Calculations on MnVF₄ (space group Cmmm) with r2SCAN+U yield an ω_max of 525 cm^-1, a maximum ω_LO(Γ) of 524 cm^-1, a phonon band center of 264 cm^-1, a first-moment Debye temperature of 507 K, a largest gap in the vibrational density of states (VDOS) of 0 cm^-1 and a ZPE of 49.1 meV atom⁻¹. With r2SCAN with HSE06 band edges, we obtain for a substitutional N impurity at the S site (N(S)) in CdBeS₂ (space group I-42d) (in the growth that favours it most) a defect formation enthalpy with the Fermi energy at midgap of 2.00 eV. With r2SCAN+rVV10, we obtain for glassy Zr₀.₉₄Al₀.₀₆O₁.₉₇ (remark: a learned potential made the glass) a volumetric mass density of 5.40 g/cm3. Calculations on ZnMnGa₄Se₈ (space group C2) (at 300 K) with r2SCAN+rVV10 yield a frequency below which phonons contribute 50% of κ_L of 37 cm^-1 and a frequency below which phonons contribute 90% of κ_L of 70 cm^-1. With r2SCAN meta-GGA, we obtain for HfNb₃Mn₈ (space group Cm) a net magnetization of 0.0 μ_B/atom. With r2SCAN shifted to the HSE06 gap, we obtain for RbTlPbO₃ (space group P2₁/m) a calculated absorption onset energy minus bandgap of 0.43 eV, a direct absorption onset at α = 10 μm⁻¹ of 3.20 eV, an α_dir(589 nm) of 0.00 per μm and a limiting efficiency of a 0.5-micrometre-thick solar cell based on the direct absorption spectrum of 9.9 %. Calculations on Li₂Pb₉(P₄O₁₃)₂(P₂O₇)₂ (space group P-1) with r2SCAN shifted to the HSE06 gap + SOC yield an index of refraction at 589 nm for light polarized 46° from the c-axis of 1.87, a 589 nm refractive index along an indicatrix axis inclined at 25° to a of 1.88 and a RI at 589 nm (vibration direction 48° from b) of 1.89. Calculations on marcasite-type CoSe₂ (double counting: fixed, kelvin: 600) with r2SCAN+DMFT at 600 K with a fixed double counting yield a share of the density of states projected onto magnetic ions at the poorer gap edge in dynamical mean-field theory (0 if there is no gap or a wide band sets it) of 0.00 %.